{"compound": "mercuric sulfate", "space_group": "Pmn21, no. 31", "method": "HSE06", "conventional cell volume [Å³]": 157.9, "number of formula units Z": 2, "volume per atom [Å³]": 13.16}
{"compound": "Cs4Sr4P2BiAs", "space_group": "I4mm, no. 107", "method": "PBEsol", "conventional cell volume [Å³]": 977.1, "number of formula units Z": 2}
{"compound": "NaO4Cl", "space_group": "I-42m, no. 121", "method": "LDA", "conventional cell volume [Å³]": 144.4, "number of formula units Z": 2, "volume per atom [Å³]": 12.03}
{"compound": "TaIr intermetallic", "space_group": "Pmma, no. 51", "method": "SevenNet-l3i5 (machine-learned potential)", "conventional cell volume (Z = 6) [Å³]": 194.2}
{"compound": "alpha-manganese orthosilicate", "method": "vdW-DF-cx", "conventional cell volume (Z = 4) [Å³]": 320.0}
{"compound": "PtBeZn", "space_group": "F-43m", "method": "r²SCAN", "conventional cell volume (12 atoms) [Å³]": 181.6, "volume per atom [Å³]": 15.13}
{"compound": "Ta4Co8AlAg3 intermetallic", "space_group": "I4/mmm, no. 139", "method": "PBE", "conventional cell volume [Å³]": 433.1, "number of atoms in the cell": 32}
{"compound": "AuAgIn3Sn intermetallic", "space_group": "Pmm2, no. 25", "method": "PET-MAD-S 1.6 (machine-learned potential)", "conventional cell volume (6 atoms) [Å³]": 145.6}
{"compound": "fluorite-type LuH2", "space_group": "Fm-3m", "method": "r²SCAN", "conventional cell volume (Z = 4) [Å³]": 125.3, "volume per atom [Å³]": 10.44}
{"compound": "Na3Cu3P2 (sodium copper phosphide)", "space_group": "Cmcm, no. 63", "method": "r2SCAN+rVV10", "conventional cell volume (32 atoms) [Å³]": 591.4}
{"compound": "titanite-type CaSi2O5", "space_group": "C2/c", "method": "r2SCAN+rVV10", "conventional cell volume [Å³]": 318.7, "number of formula units Z": 4}
{"compound": "wurtzite zinc selenide", "space_group": "P63mc, no. 186", "method": "r2SCAN+rVV10", "conventional cell volume (4 atoms) [Å³]": 89.84}